* RbNaTe (rubidium sodium telluride) in #194: HSE06+D3 total spin moment 0.00 μB per formula unit
* Ca2MgP2O8 in #14: DFT-r2SCAN net moment 0.00 μB/formula unit
* BiPbO2I in #65: DFT-HSE06 net magnetic moment 0.00 μB per formula unit
* U-Co-Sn compound UCoSn5 in #123: PBEsol+SOC (remark: doubtful) net moment 0.00 μB/formula unit
* AgCu3O4 (silver copper oxide) in #148: DFT-r2SCAN magnetic moment per formula unit 0.00 μB
* Rb3CoNi2F9 (rubidium cobalt nickel fluoride) in #194: PBE+U net magnetic moment 0.00 μB per formula unit
* MnFe2Si (manganese iron silicide) in #225: MS0 (remark: other calculations of this phase find no net moment) total magnetic moment 3.0 μB/formula unit
* UAuSb2 (uranium gold antimonide) in #129: DFT-PBEsol total magnetic moment per formula unit 0.00 μB
* Pd4In3Ga in Pm-3m: DFT-r2SCAN total magnetic moment per formula unit 0.00 μB
* ZrCo2Ge in Immm: r²SCAN+rVV10 (remark: another spin order may be lower) magnetic moment 2.0 μB per formula unit
* Ba2Ca in Pnma: DFT-r2SCAN total spin moment 0.00 μB/formula unit
* Rb3CuHg2Cl9 (rubidium copper mercury chloride) in #164: r²SCAN+rVV10 magnetic moment 0.00 μB/formula unit
* MgCrF5 (magnesium chromium fluoride) in #15: DFT-r2SCAN magnetic moment per formula unit 3.00 μB
* Ba3Al2ThO8 (barium aluminum thorium oxide) in #4: DFT-PBEsol magnetic moment 0.00 μB/formula unit
* L10 FePt: TPSS total spin moment 3.25 μB/formula unit
* MgNiF6 (magnesium nickel fluoride) in #148: DFT-r2SCAN magnetic moment 0.00 μB per formula unit
* Ir-Co compound IrCo8 in #139: DFT-r2SCAN total magnetic moment 16.09 μB per formula unit
* InCl (indium chloride) in #225: optB86b-vdW total magnetic moment 0.00 μB per formula unit
* Tl2CrCl6 (thallium chromium chloride) in #225: r²SCAN+U+rVV10 total spin moment 2.00 μB per formula unit
* Hf3WC4 (hafnium tungsten carbide) in #221: DFT-r2SCAN magnetic moment per formula unit 0.00 μB
* LaNiO2 (lanthanum nickel oxide) in #12: r²SCANh net magnetic moment 0.00 μB/formula unit
* BeGeF4 in #11: HSE06+D3 magnetic moment 0.00 μB/formula unit
* Mn16O31 (manganese oxide) in #42: r²SCAN+U (remark: the magnetic order is undecided) net moment 2.00 μB/formula unit
* Mn2FeBr3Cl3 in Pmn21: r²SCAN+U total spin moment per formula unit 0.00 μB
* Fe-Pt-Ni compound Fe3PtNi3 in #160: DFT (LDA) (remark: another spin order may be lower) total magnetic moment 10.19 μB per formula unit
* SrNi2C2 (strontium nickel carbide) in #70: DFT-PBE total magnetic moment 0.00 μB per formula unit
* weberite GaCuNa2F7: r²SCAN+U total spin moment 0.00 μB/formula unit
* La-Co-Sn compound La12Co6Sn in #204: DFT-r2SCAN total magnetic moment per formula unit 0.55 μB
* Sr2P2S6 in #14: r²SCAN+rVV10 magnetic moment per formula unit 0.00 μB
* Si30BC28N in P3: DFT-r2SCAN total magnetic moment 0.00 μB per formula unit
* SnCl4 in P21/c: r²SCAN+rVV10 magnetic moment 0.00 μB/formula unit
* V-Ni-In compound V2NiIn5 in #127: DFT (LDA) total magnetic moment 0.00 μB per formula unit